DFT results

[r²SCAN] HfZr₂Pd₄As₄ (space group Pm): nearest neighbours (Pd–As) = 2.46 Å, nearest neighbours (Zr–As) = 2.65 Å, nearest neighbours (Hf–As) = 2.75 Å
[r²SCAN] La₇Sn₃N₂ (space group Cmmm): nearest neighbours (La–N) = 2.50 Å, nearest neighbours (La–Sn) = 3.38 Å
[r²SCAN+rVV10] (NH₄)₂PO₃F·H₂O (space group P2₁/c): nearest neighbours (H–O) = 0.98 Å, nearest neighbours (N–H) = 1.03 Å, nearest neighbours (P–O) = 1.51 Å, nearest neighbours (P–F) = 1.60 Å
[r²SCAN] Ti2TaSi2 (space group P4/mbm): nearest neighbours (Si–Si) = 2.38 Å, nearest neighbours (Ti–Si) = 2.55 Å, nearest neighbours (Ta–Si) = 2.64 Å
[r²SCAN] Y2Ga3Al3 (space group Pmmm): nearest neighbours (Al–Al) = 2.96 Å, nearest neighbours (Ga–Al) = 2.97 Å, nearest neighbours (Y–Ga) = 2.97 Å
[r²SCAN] Mg₄RhPd₂Ag (space group R3̄m): nearest neighbours (Mg–Rh) = 2.65 Å, nearest neighbours (Mg–Pd) = 2.70 Å, nearest neighbours (Mg–Ag) = 2.78 Å
[r²SCAN] Sc₄Cd₃Al (space group P4/mmm): nearest neighbours (Sc–Al) = 2.96 Å, nearest neighbours (Sc–Cd) = 3.03 Å
[r²SCAN+U] V₂O₃F (space group C2): nearest neighbours (V–O) = 1.75 Å, nearest neighbours (V–F) = 2.01 Å
[r²SCAN+rVV10] SrIn₂Se₄ (space group Fddd): nearest neighbours (In–Se) = 2.55 Å, nearest neighbours (Sr–Se) = 3.21 Å
[r²SCAN] Mn₆Ga₅ (space group C2/m): nearest neighbours (Ga–Ga) = 2.59 Å, nearest neighbours (Mn–Ga) = 2.59 Å
[r²SCAN] Ca₅Ir₁₉Si₁₂ (space group P6̄2m): nearest neighbours (Ir–Si) = 2.33 Å, nearest neighbours (Ca–Si) = 3.02 Å, nearest neighbours (Ca–Ir) = 3.06 Å
[r²SCAN] Zr₂Rh₅In (space group Pbam): nearest neighbours (Zr–Rh) = 2.69 Å, nearest neighbours (Rh–In) = 2.72 Å, nearest neighbours (Rh–Rh) = 2.79 Å